At the r2SCAN level, ordered PbSnSe0.5S0.5Te [Pmm2] shows a volume of the unit cell of 246.9 Å³ and a number of atoms in the cell of 8. According to r²SCAN+rVV10, BeCu2GeS4 [I-42m] has a volume of the unit cell (Z = 2) of 271.5 Å³.